First-principles data

r²SCAN predicts that Ag3CuF7 in Cm has a mean onsite force constant of the silver atoms of 104 N/m, a mean onsite force constant of the copper atoms of 316 N/m and a mean onsite force constant of the fluorine atoms of 84 N/m.
r²SCAN predicts that CdGe2O5 in P-1, no. 2 has a mean onsite force constant of the cadmium atoms of 136 N/m, a mean onsite force constant of the germanium atoms of 491 N/m and a mean onsite force constant of the oxygen atoms of 265 N/m.
r²SCAN predicts that Cs2Pb(NO3)2Cl2 in I41/amd has a mean onsite force constant of the cesium atoms of 24 N/m, a mean onsite force constant of the lead atoms of 74 N/m, a mean onsite force constant of the nitrogen atoms of 925 N/m, a mean onsite force constant of the chlorine atoms of 35 N/m and a mean onsite force constant of the oxygen atoms of 366 N/m.
r²SCAN predicts that monoclinic copper niobate has a mean onsite force constant of the copper atoms of 184 N/m, a mean onsite force constant of the niobium atoms of 499 N/m and a mean onsite force constant of the oxygen atoms of 223 N/m.
r²SCAN predicts that EuGaSn in P63/mmc has a mean onsite force constant of the europium atoms of 72 N/m, a mean onsite force constant of the gallium atoms of 93 N/m and a mean onsite force constant of the tin atoms of 99 N/m.
r²SCAN predicts that LiCdPO4 in Pna21, no. 33 has a mean onsite force constant of the lithium atoms of 48 N/m, a mean onsite force constant of the cadmium atoms of 148 N/m, a mean onsite force constant of the phosphorus atoms of 992 N/m and a mean onsite force constant of the oxygen atoms of 321 N/m.
r2SCAN+U predicts that Sr8V6O19 in C2, no. 5 has a mean onsite force constant of the strontium atoms of 110 N/m, a mean onsite force constant of the vanadium atoms of 379 N/m and a mean onsite force constant of the oxygen atoms of 174 N/m.
r²SCAN predicts that Ba3Sc2WO9 in P-3m1 has a mean onsite force constant of the barium atoms of 104 N/m, a mean onsite force constant of the scandium atoms of 260 N/m, a mean onsite force constant of the tungsten atoms of 589 N/m and a mean onsite force constant of the oxygen atoms of 176 N/m.
r²SCAN predicts that Mg2(SeO3)F2 in Pnma has a mean onsite force constant of the magnesium atoms of 167 N/m, a mean onsite force constant of the selenium atoms of 586 N/m, a mean onsite force constant of the oxygen atoms of 254 N/m and a mean onsite force constant of the fluorine atoms of 116 N/m.
r²SCAN predicts that LiMgVO4 in Cmcm, no. 63 has a mean onsite force constant of the lithium atoms of 65 N/m, a mean onsite force constant of the magnesium atoms of 142 N/m, a mean onsite force constant of the vanadium atoms of 828 N/m and a mean onsite force constant of the oxygen atoms of 253 N/m.
r²SCAN predicts that delafossite silver aluminate in R-3m, no. 166 has a mean onsite force constant of the silver atoms of 160 N/m, a mean onsite force constant of the aluminum atoms of 307 N/m and a mean onsite force constant of the oxygen atoms of 258 N/m.
r2SCAN+U gives Zn2V3O8 in C2/m, no. 12 a mean onsite force constant of the zinc atoms of 134 N/m, a mean onsite force constant of the vanadium atoms of 347 N/m and a mean onsite force constant of the oxygen atoms of 218 N/m.
r²SCAN predicts that Cu2(AsO4)Cl in P21/m, no. 11 has a mean onsite force constant of the copper atoms of 167 N/m, a mean onsite force constant of the arsenic atoms of 721 N/m, a mean onsite force constant of the oxygen atoms of 260 N/m and a mean onsite force constant of the chlorine atoms of 80 N/m.
r²SCAN gives zircon-type samarium vanadate a mean onsite force constant of the samarium atoms of 215 N/m, a mean onsite force constant of the vanadium atoms of 816 N/m and a mean onsite force constant of the oxygen atoms of 242 N/m.
r²SCAN predicts that Bi4Ir6O19 in I23, no. 197 has a mean onsite force constant of the bismuth atoms of 76 N/m, a mean onsite force constant of the iridium atoms of 622 N/m and a mean onsite force constant of the oxygen atoms of 212 N/m.
r²SCAN predicts that Y2MnS4 in Fd-3m has a mean onsite force constant of the yttrium atoms of 144 N/m, a mean onsite force constant of the manganese atoms of 83 N/m and a mean onsite force constant of the sulfur atoms of 107 N/m.
r²SCAN predicts that LiGa(SeO3)2 in I-42d, no. 122 has a mean onsite force constant of the lithium atoms of 66 N/m, a mean onsite force constant of the gallium atoms of 265 N/m, a mean onsite force constant of the selenium atoms of 549 N/m and a mean onsite force constant of the oxygen atoms of 247 N/m.
r²SCAN gives Ba2CuO2Cl in R-3m, no. 166 a mean onsite force constant of the barium atoms of 96 N/m, a mean onsite force constant of the copper atoms of 211 N/m, a mean onsite force constant of the oxygen atoms of 152 N/m and a mean onsite force constant of the chlorine atoms of 35 N/m.
r²SCAN predicts that CuGaRhO4 in P4122, no. 91 has a mean onsite force constant of the copper atoms of 98 N/m, a mean onsite force constant of the gallium atoms of 253 N/m, a mean onsite force constant of the rhodium atoms of 531 N/m and a mean onsite force constant of the oxygen atoms of 224 N/m.
r2SCAN+rVV10 gives C5H6O6U in P21/c a mean onsite force constant of the uranium atoms of 772 N/m, a mean onsite force constant of the hydrogen atoms of 227 N/m, a mean onsite force constant of the carbon atoms of 825 N/m and a mean onsite force constant of the oxygen atoms of 356 N/m.
r²SCAN predicts that Mo2GaC MAX phase in P63/mmc has a mean onsite force constant of the molybdenum atoms of 228 N/m, a mean onsite force constant of the gallium atoms of 107 N/m and a mean onsite force constant of the carbon atoms of 231 N/m.
r2SCAN+U predicts that Mg2FeO4 in Cmmm, no. 65 has a mean onsite force constant of the magnesium atoms of 180 N/m, a mean onsite force constant of the iron atoms of 528 N/m and a mean onsite force constant of the oxygen atoms of 231 N/m.
r2SCAN+rVV10 gives Rb6Sn5I6F10 in C2/m a mean onsite force constant of the rubidium atoms of 35 N/m, a mean onsite force constant of the tin atoms of 155 N/m, a mean onsite force constant of the iodine atoms of 29 N/m and a mean onsite force constant of the fluorine atoms of 81 N/m.
r²SCAN predicts that Na5Co2S4Br in I4mm has a mean onsite force constant of the sodium atoms of 36 N/m, a mean onsite force constant of the cobalt atoms of 127 N/m, a mean onsite force constant of the sulfur atoms of 106 N/m and a mean onsite force constant of the bromine atoms of 33 N/m.
r2SCAN+U predicts that CaMg30VO32 in P4/mmm, no. 123 has a mean onsite force constant of the calcium atoms of 282 N/m, a mean onsite force constant of the magnesium atoms of 187 N/m, a mean onsite force constant of the vanadium atoms of 291 N/m and a mean onsite force constant of the oxygen atoms of 197 N/m.
r²SCAN predicts that half-Heusler ErNiSb in F-43m, no. 216 has a mean onsite force constant of the erbium atoms of 152 N/m, a mean onsite force constant of the nickel atoms of 97 N/m and a mean onsite force constant of the antimony atoms of 151 N/m.
r²SCAN gives Cs2RbFe(CN)6 in P21/c a mean onsite force constant of the cesium atoms of 21 N/m, a mean onsite force constant of the rubidium atoms of 37 N/m, a mean onsite force constant of the iron atoms of 500 N/m, a mean onsite force constant of the carbon atoms of 703 N/m and a mean onsite force constant of the nitrogen atoms of 608 N/m.
r²SCAN gives SrTiGeO5 in P21/c, no. 14 a mean onsite force constant of the strontium atoms of 131 N/m, a mean onsite force constant of the titanium atoms of 333 N/m, a mean onsite force constant of the germanium atoms of 562 N/m and a mean onsite force constant of the oxygen atoms of 231 N/m.
r²SCAN predicts that Bi2ZnO6 in P-31m, no. 162 has a mean onsite force constant of the bismuth atoms of 434 N/m, a mean onsite force constant of the zinc atoms of 66 N/m and a mean onsite force constant of the oxygen atoms of 173 N/m.
r²SCAN predicts that CuMg2GaS4 in I-42m, no. 121 has a mean onsite force constant of the copper atoms of 49 N/m, a mean onsite force constant of the magnesium atoms of 119 N/m, a mean onsite force constant of the gallium atoms of 179 N/m and a mean onsite force constant of the sulfur atoms of 147 N/m.
r²SCAN predicts that BiCdO3 in R3, no. 146 has a mean onsite force constant of the bismuth atoms of 295 N/m, a mean onsite force constant of the cadmium atoms of 119 N/m and a mean onsite force constant of the oxygen atoms of 135 N/m.
r2SCAN+U gives Ca3MnO4 in C2/m, no. 12 a mean onsite force constant of the calcium atoms of 163 N/m, a mean onsite force constant of the manganese atoms of 92 N/m and a mean onsite force constant of the oxygen atoms of 123 N/m.